Computed values

Formula, Functional, K_0 [GPa]
cubic bismuth pyrostannate, DFT (r2SCAN), 176